[HSE06+SOC] trigonal ordered Mg0.5Zn0.5Se (P3m1, No. 156), holes: Seebeck coefficient at 900 K (doping 1e+18 per cm³) = 690 μV/K, Seebeck coefficient at 900 K (doping 1e+19 per cm³) = 492 μV/K, Seebeck coefficient at 900 K (doping 1e+20 per cm³) = 298 μV/K, Seebeck coefficient at 900 K (doping 1e+21 per cm³) = 131 μV/K
[DFT-HSE06] K2CaMgAs2 (P-4m2): calculated band gap = 1.95 eV
[DFT-r2SCAN] TiCuB (Cmcm): longest distance from B to its first shell of neighbours = 1.752 Å
[MN12-SX] rhombohedral ordered MgS0.5Se0.5 (R-3m, No. 166), (0001) in-plane biaxial strain of -1%: calculated band gap = 3.37 eV
[r²SCAN+U] monoclinic La2 Mn1 O6 V1 (P2_1/c, No. 14): mean on site force constant (La) = 170 N/m, mean on site force constant (Mn) = 168 N/m, mean on site force constant (V) = 327 N/m, mean on site force constant (O) = 144 N/m
[MACE-MPA-0 (machine-learned potential)] Ca2TiPbO6 (Fm-3m): lowest optical phonon at the zone centre (negative if imaginary) = -235.7 cm⁻¹
[r²SCAN+rVV10] mullite-type Al5O6(BO3), (011) surface (remark: may be polar): surface energy = 1.78 J/m2
[Stillinger-Weber (force field)] CdZnTe2 (P-4m2), +2% uniaxial strain along [110]: energy relative to the unstrained cell = 1.651 meV/atom, uniaxial stress, positive in tension = 0.862 GPa
[DFT-r2SCAN] orthorhombic Ba1 O2 Zr1 (Pma2, No. 28): largest atomic moment = 0.98 μB, magnetisation = 0.00 T, size of the spin polarisation at Fermi level = 0.00 %, lead of parallel spins over the best other order = -108 meV per magnetic atom
[rVV10] In2Sb2S3Se3 (R3m), -2% biaxial strain in the (0001) plane: lowest optical phonon at the zone centre (negative if imaginary) = 19.65 cm⁻¹
[r²SCANh] Ga4SnO8 (C2/m): net magnetic moment = 0.00 μB/atom
[DFT-HSE06] Bi12NiGa11O48 (Cmmm): formation energy = -1.14 eV/atom